Calculated properties

- La2Pd2Pt4Ga (space group C2): r2SCAN meta-GGA avg. distance from Pt to its 10 NNs 2.872 angstrom, avg. distance from Pd to its 10 NNs 2.900 angstrom